DFT results

Crystal  Space group  Method  Result
TiV₄O₁₂  R3̄  r2SCAN+U  unit cell volume (hexagonal axes, Z = 6) 1581 Å³; volume per atom 15.50 Å³
ScHf₂VC₄  P2/m  SevenNet-0 (machine-learned potential)  cell volume (Z = 1) 93.83 Å³